Computed values

When the cubic LuPd(100)/monoclinic Ir4Si5(001) interface is calculated with r2SCAN+rVV10, the ideal work of separation is 3.37 J m-2, the closest atomic contact across the interface is 2.56 Å and the contact potential difference Φ(LuPd) − Φ(Ir4Si5) is -0.68 eV.

When monoclinic Rb2Ag2SnCl6 [C2/m] is calculated with r2SCAN+rVV10, the E_hull is 141 meV per atom, the cohesive energy is 3.12 eV per atom, the theoretical density is 3.64 g/cc and the E_form (SOC) is -1.355 eV per atom.

We ran r2SCAN on cubic PtGa [P213] and found that its small-sphere absorption in water over the 400–700 nm range is 11 μm²/μm³ and its small-sphere absorption in water over the 700–1350 nm range is 4.0 μm²/μm³.

We ran r2SCAN on orthorhombic Nb14S5 [Pnma] and found that its B0 is 196 GPa.

When R-3 CrI3(0001) on Fm-3m Mg2Ge(111) is calculated with r2SCAN+rVV10, the ideal work of separation is 0.49 J m-2, the closest atomic contact across the interface is 2.86 Å and the interfacial dipole energy is 1.71 eV.

When monoclinic C7H3BrFNO3 [P21] is calculated with r2SCAN+rVV10, the electron density-of-states effective mass is 9.2 m_0, the effective DOS Nc (T = 300 K) is 7e+20 cm⁻³, the energy separation between the two lowest conduction bands is 0.00 eV, the hole effective mass mp* is 7.1 m_0, the valence-band density-of-states effective mass is 5.9 m_0 and the effective valence band density of states (300 K) is 3.6e+20 cm⁻³.

When tetragonal Sc5CdZn4 [P4/mmm] is calculated with r2SCAN, the small-sphere absorption in water over the 400–700 nm range is 18 μm²/μm³ and the small-sphere absorption in water over the 700–1350 nm range is 6.8 μm²/μm³.

When Ge/Hg0.3125Zn0.6875S0.75Te0.25, strained to Ge (110) is calculated with HSE06 with spin–orbit coupling, the valence-band edge of Ge above that of Hg0.3125Zn0.6875S0.75Te0.25 is 0.965 eV, the computed bandgap of Ge is 0.716 eV and the computed bandgap of Hg0.3125Zn0.6875S0.75Te0.25 is 1.315 eV.